We ran v2-sregTM on ScIrCoGe (space group F-43m) (on the lattice of ScIrCoSn) and found that its net magnetization is 0.27 μB per atom.

When BaNiLiGa (space group R3m, rhombohedral) is calculated with PBEsol, the B<sub>0</sub> is 41 GPa.